Compound	Symmetry	Functional	Result
Zr₅Ru₄Ga	P4/mmm	r2SCAN meta-GGA	volume of the conventional unit cell (Z = 1) 176.0 Å³; volume per atom 17.60 Å³
TiPtAuCu	I-4m2	DFT (PBEsol)	volume of the conventional unit cell (8 atoms) 116.0 Å³
alpha-Al	-	AM05	unit cell volume (4 atoms) 63.52 Å³; volume per atom 15.88 Å³
LaIn2O4I	P4/mmm	r2SCAN meta-GGA	unit cell volume 147.6 Å³; number of atoms in the cell 8
NbMnIn	P6₃/mmc	DFT (PBEsol)	volume of the conventional unit cell (6 atoms) 99.60 Å³
Ag₂PF₆	C2/c	r2SCAN meta-GGA	volume of the unit cell 486.0 Å³; number of atoms in the cell 36
CaNi₄Sn₆	I-42m	r2SCAN+rVV10	volume of the conventional unit cell (Z = 2) 422.5 Å³
rock-salt ScAs	Fm-3m	DFT (PBE)	cell volume 165.3 Å³; number of atoms in the cell 8
Li₂SiO₃	Cmc2₁	DFT (PBE)	volume of the conventional unit cell 242.9 Å³; number of formula units Z 4; volume per atom 10.12 Å³
IrSiS3	R-3	r2SCAN+rVV10	cell volume V (hexagonal axes, 30 atoms) 553.5 Å³; volume per atom 18.45 Å³
Cs₂Ba(SeO₃)₂	R-3m	r2SCAN meta-GGA	unit cell volume (hexagonal axes, 33 atoms) 720.7 Å³
Bi₄As₂S₃	C2/m	r2SCAN+rVV10	unit cell volume 982.1 Å³; number of formula units Z 4
CsFeTe₂O₆	P6₃mc	PBE+U	volume of the unit cell (Z = 2) 384.0 Å³; volume per atom 19.20 Å³
Ca₂Cu₃AuAs₄	P-4m2	r2SCAN meta-GGA	volume of the conventional unit cell (10 atoms) 184.4 Å³; volume per atom 18.44 Å³
Pd₂SnRuTe₆	P2/m	r2SCAN+rVV10	cell volume (30 atoms) 738.0 Å³; volume per atom 24.60 Å³
Li2PdBr4	P4/mmm	r2SCAN meta-GGA	unit cell volume (Z = 1) 183.1 Å³
HfTi₃N₄	C2/m	GFN1-xTB (tight binding)	unit cell volume 150.8 Å³; number of formula units Z 2
BeBiO₃	R3	MS0	cell volume V (hexagonal axes) 385.3 Å³; number of atoms in the cell 30
LaNiSiH	P-6m2	r2SCAN meta-GGA	cell volume 61.28 Å³; number of formula units Z 1
Pb₂Pd(SeO₃)₂Cl₂	P2₁/c	r2SCAN meta-GGA	conventional cell volume (Z = 2) 480.7 Å³
Ca2ErTaO6	Pc	HSE06 hybrid DFT	unit cell volume (20 atoms) 259.8 Å³; volume per atom 12.99 Å³
TaRhRu	P63/mmc	MS-PBEl	cell volume 89.90 Å³; number of formula units Z 2
Ba2AgCu	P4/mmm	DFT (PBEsol)	unit cell volume (4 atoms) 119.9 Å³
NiFe	R-3m	DFT (PBEsol)	unit-cell volume (hexagonal axes) 64.51 Å³; number of formula units Z 3